formula, symmetry, method, remark, result
double perovskite La2MnTiO6, -, Boltzmann equation in r²SCAN+U, without scattering by spins, ratio of the best direction's lattice thermal conductivity to the worst's at 300 K by the Boltzmann equation in r2SCAN+U 1.37; lattice thermal conductivity in its worst direction at 300 K by the Boltzmann equation in r2SCAN+U 2.82 W/(m K); mean lattice thermal conductivity at 300 K by the Boltzmann equation in r2SCAN+U 3.43 W/(m K); mean lattice thermal conductivity in r2SCAN+U at 300 K in grains of 20 nm 1.65 W/(m K)
In2V2O7 (indium vanadium oxide), #12, Boltzmann equation in r²SCAN+U, without scattering by spins, ratio of the best direction's lattice thermal conductivity to the worst's at 300 K by the Boltzmann equation in r2SCAN+U 1.08; lattice thermal conductivity in its worst direction at 300 K by the Boltzmann equation in r2SCAN+U 4.35 W/(m K); mean lattice thermal conductivity at 300 K by the Boltzmann equation in r2SCAN+U 4.49 W/(m K)
Mn2VO5 (manganese vanadium oxide), #15, Boltzmann equation in r²SCAN+U, without scattering by spins, ratio of the best direction's lattice thermal conductivity to the worst's at 300 K by the Boltzmann equation in r2SCAN+U 1.84; lattice thermal conductivity in r2SCAN+U at 300 K in the worst direction 2.60 W/(m K); mean lattice thermal conductivity at 300 K by the Boltzmann equation in r2SCAN+U 3.57 W/(m K)